First-principles data

We ran HSE06 on MnFePdGa (F-43m, no. 216) and found that its net magnetic moment μ is 1.76 μB per atom.

When MgAl2S4 (Imma) is calculated with PBEsol, the net magnetic moment μ is 0.00 μB per atom.

We ran HSE06 on Li2HfTeO6 (R3) and found that its net magnetic moment μ is 0.00 μB per atom.

We ran r2SCAN+U+rVV10 on Rb3LiMn2Cl8 (P-3m1) and found that its net magnetic moment μ is 0.00 μB per atom.

We ran r2SCAN on V3ZnB8 (P6/mmm) and found that its net magnetic moment μ is 0.00 μB per atom.

We ran r2SCAN on Mn$_{2}$IrCo$_{2}$PdGa$_{2}$ (Pmmm, no. 47) and found that its net magnetic moment μ is 1.19 μB per atom.

We ran r2SCAN on MgInSbTe (Pmn2$_{1}$, no. 31) and found that its net magnetic moment μ is 0.00 μB per atom.

When Co$_{2}$Ni$_{3}$Pd$_{3}$ (P2/m, no. 10) (-2% strain applied along the [010] axis) is calculated with r2SCAN, the net magnetic moment μ is 0.89 μB per atom.

We ran r2SCAN on Nb$_{2}$MnSi$_{2}$ (C2/m, no. 12) and found that its net magnetic moment μ is 0.00 μB per atom.

We ran r2SCAN+U on BiNi$_{2}$FeO$_{6}$ (R3, no. 146) and found that its net magnetic moment μ is 0.50 μB per atom.

When Sr$_{4}$ZnO$_{5}$ (Cmcm, no. 63) is calculated with r2SCAN, the net magnetic moment μ is 0.00 μB per atom.

When HfTi$_{2}$O$_{6}$ (P2$_{1}$/c, no. 14) is calculated with r2SCAN, the net magnetic moment μ is 0.00 μB per atom.

We ran r2SCAN+SOC on GdCoSi (P4/nmm, no. 129) and found that its net magnetic moment μ is 2.43 μB per atom.

We ran rev-vdW-DF2 on Li$_{2}$CaB$_{3}$ (Cmcm, no. 63) and found that its net magnetic moment μ is 0.00 μB per atom.

When MnNiZn$_{6}$ (P4/mmm, no. 123) is calculated with r2SCAN, the net magnetic moment μ is 0.00 μB per atom.

When BaZr(BO3)2 (R-3c) is calculated with r2SCAN, the net magnetic moment μ is 0.00 μB per atom.